Simulation summary

| Crystal | Case | Theory | Theoretical minimum direct band gap [eV] | lab value |
|---|---|---|---|---|
| CdSc<sub>2</sub>Se<sub>4</sub> | two-dimensional crystal, bilayer, one layer rotated by 180°, Se directly above Sc | r2SCAN+rVV10 | 1.452 | - |
| rocksalt CaO | P = 20 GPa | PBE0 | 6.751 | CaO (NaCl structure, Fm-3m) at ambient pressure: smallest direct gap 6.88 eV (2 K, at X) |